[r2SCAN with spin–orbit coupling] Sn2Ca3Sr (Pmc2_1, #26) (remark: The undoped crystal's own electrons and holes change the coefficient by 10 μV/K or more up to 10¹⁸ per cm³ at 600 K and up to 10¹⁹ at 900 K, and the second set's often at heavier doping and lower temperature too. Those values, of which some even have their sign reversed, hang on the gap, and on giving electrons and holes the same relaxation time. r2SCAN usually makes a gap too narrow. HSE06 gives these bands a gap of 0.57 eV): undoped conductivity over relaxation time (c, 300 K) = 0.00017 ×10¹⁸ per Ω m s, undoped conductivity over relaxation time (c, 600 K) = 0.051 ×10¹⁸ per Ω m s, undoped conductivity over relaxation time (c, 900 K) = 0.45 ×10¹⁸ per Ω m s
[r2SCAN+U] C-type chromium metaphosphate: energy above hull = 0.0 meV/atom, density = 3.09 g/cm³
[r2SCAN] CrFe2Ni (Cmm2): magnetisation = 1.37 T, spin polarisation at Fermi level = -16 %
[r2SCAN] Al2Ag2GeO6 (C2/m, #12): energy of formation = -2.03 eV/atom
[HSE06 with spin–orbit coupling] AgScGe (P-62m, #189), conduction electrons: Seebeck coefficient at 900 K (doping 1e+18 per cm³) = 7 μV/K, Seebeck coefficient at 900 K (doping 1e+19 per cm³) = 6 μV/K, Seebeck coefficient at 900 K (doping 1e+20 per cm³) = 0 μV/K, Seebeck coefficient at 900 K (doping 1e+21 per cm³) = -29 μV/K
[r2SCAN] MnTlAs3S6 (P31c, #159): mean Bader basin volume (Tl) = 30.3 Å³, mean Bader basin volume (Mn) = 11.6 Å³, mean Bader basin volume (As) = 21.6 Å³, mean Bader basin volume (S) = 27.4 Å³
[r2SCAN] InNbRu2 (P4/mmm, #123): field gradient Vzz (Ru) = -4.43 ×10²¹ V/m², field gradient's asymmetry (Ru) = 0.00, quadrupole coupling size (Ru) = 49.3 MHz, highest NQR line (Ru) = 14.8 MHz, field gradient Vzz (Nb) = 3.92 ×10²¹ V/m², field gradient's asymmetry (Nb) = 0.00
[HSE06] GaRu3Sc4 (R-3m, #166), (10-10) face, slab thickness = 5.2 Å: work function = 3.50 eV
[PBEsol] Zn2CdMg2Te5 (P1, #1), substitutional In on the Zn site (site 1 of 2), 1 of 6 replaced: lattice constant a = 4.503 Å, lattice constant b = 4.504 Å, lattice constant c = 18.45 Å, mean distance from the doped site to its 4 nearest neighbours = 2.922 Å, change in volume per atom = 2.573 %
[HSE06] Ge5S4Te (R-3m, #166): energy of formation = -0.09 eV/atom
[r2SCAN with HSE06 band edges] scheelite-type hafnium germanate, H interstitial defect: transition level above valence band (+1/-1) = 4.34 eV, transition level below conduction band (+1/-1) = 1.87 eV
[r2SCAN+rVV10 with HSE06 band edges] orthorhombic Sb2S3(100)/tetragonal HgCdTe2(100) [zincblende (110)] heterointerface: valence offset (film less substrate) = -0.69 eV, conduction offset (film less substrate) = 0.66 eV